r2SCAN gives Y2RuSnSi (space group C2/m) a mean atomic volume of 21.9 Å^3/atom.
r²SCAN+SOC gives Sn₂Si₇C (space group R3m) a D(E) averaged from about 0.2 eV below to about 0.2 eV above E_F of 0.091 states/eV per atom.